Computed values

Formula	Symmetry	Method	Imaginary part of the dielectric constant due to interband transitions at 3 eV	Imaginary part of the dielectric constant due to interband transitions at 5 eV
orthorhombic Au1 Ca4 Ge3	Pmm2	r²SCAN	9.9	7.1
monoclinic Ga2 La8 Zn1	C2/m	r²SCAN	10	4.8
trigonal As3 Ca1 La2	P-3m1	r²SCAN+rVV10	6.0	7.4
tetragonal As1 Te1	I4/mmm	r²SCAN+rVV10	7.2	3.3